Q: What does HISS give for the (11-20) surface of KScS2 (R-3m) (3.8 Å film)?
A: The surface electron affinity (EA) is 1.97 eV.

Q: What does WC give for RhSnPb (Cmce) (1 + 1 superlattice)?
A: The density of states within about 0.4 eV of the Fermi energy is 0.478 states/eV per atom.

Task: estimate the DFT (r2SCAN) result for ZrPd15Sn4 intermetallic (#123).
Answer: EFG tensor eigenvalue V_zz for Zr 0.88 ×10²¹ V/m², quadrupole asymmetry parameter for zirconium 0.00, modulus of the zirconium nuclear quadrupole coupling e²Qq/h 3.74 MHz and highest zero-field quadrupole resonance frequency of the Zr nuclei 1.12 MHz

Q: What does DFT (r2SCAN) give for MgSc2O4 (Fd-3m)?
A: The formation energy is -3.57 eV per atom.

Task: estimate the HSE06 with spin–orbit coupling result for holes in SrPdP2O7 (Imma).
Answer: S at carrier concentration 1e+18 cm⁻³ and T = 300 K 664 μV K⁻¹, S at carrier concentration 1e+19 cm⁻³ and T = 300 K 466 μV K⁻¹, S at carrier concentration 1e+20 cm⁻³ and T = 300 K 265 μV K⁻¹ and S at carrier concentration 1e+21 cm⁻³ and T = 300 K 51 μV K⁻¹

Q: What does r²SCAN+U give for the thallium magnesium vanadium fluoride Tl2MgVF6 (#225)?
A: The E above hull is 3 meV/atom, the mass per unit volume is 7.04 g/cc and the spin-orbit-corrected formation energy per atom is -2.810 eV per atom.

Task: estimate the r²SCAN+rVV10 result for the aluminum gallium telluride Al3GaTe10 (#8).
Answer: conduction-band effective mass 0.29 m_e

Task: estimate the r²SCAN+rVV10 result for Rb2K2HgBi2 intermetallic (#166).
Answer: calculated spin-orbit-corrected direct band-gap energy 0.39 eV

Q: What does OFR2 give for Ti3Au (P4/mmm)?
A: The density of states within about 0.2 eV of the Fermi energy is 1.046 states/eV per atom and the average electron speed at the Fermi level is 1.883 10⁵ m/s.

Q: What does HSE06 with spin–orbit coupling give for Ag1 In2 Sb1 Te2 (#36)?
A: The Seebeck coefficient α at 300 K without doping is -334 μV K⁻¹, the Seebeck coefficient α at 600 K without doping is -203 μV K⁻¹ and the Seebeck coefficient α at 900 K without doping is -158 μV K⁻¹.

Q: What does HSEsol give for the (110) surface of FeCoPt (I4mm) (5.7 Å film) (remark: doubtful: the cells may be in different spin or electronic states, so their differences needn't come from the stated change)?
A: The work function Φ is 4.91 eV.

Q: What does DFT (r2SCAN) give for Ba2CaCu2 intermetallic (#127)?
A: The modulus of the calcium nuclear quadrupole coupling e²Qq/h is 0.278 MHz, the highest zero-field quadrupole resonance frequency of the Ca nuclei is 0.060 MHz, the EFG tensor eigenvalue V_zz for Cu is 2.84 ×10²¹ V/m², the quadrupole asymmetry parameter for copper is 0.66, the modulus of the copper nuclear quadrupole coupling e²Qq/h is 15.1 MHz and the highest zero-field quadrupole resonance frequency of the Cu nuclei is 8.09 MHz.

Q: What does r²SCAN shifted to the HSE06 gap give for beryllium chloride (#142)?
A: The long-wavelength index of refraction is 1.66, the electronic dielectric constant is 2.77, the refractive index at 589 nm is 1.68, the long-wavelength birefringence is 0.003, the birefringence Δn at 589 nm is 0.003 and the reciprocal dispersive power is 57.
In experiments on BeCl2 (phase not stated), the refractive index is 1.719 (293 K).

Q: What does mBEEF give for 2H-silicon carbide ([11-20], [1-100] shear strain component = +6.75%)?
A: The strain energy is 31.50 meV/atom and the shear stress is 14.57 GPa.

Q: What does DFT (r2SCAN) give for Cu3FeS4 (P-43m)?
A: The net magnetic moment μ is 0.38 Bohr magnetons per atom.

Q: What does DFT (r2SCAN) give for LaFeCuAl5 intermetallic (#44)?
A: The log-log slope of magnetic moment versus volume is 1.42 and the bulk modulus of elasticity is 91.0 GPa.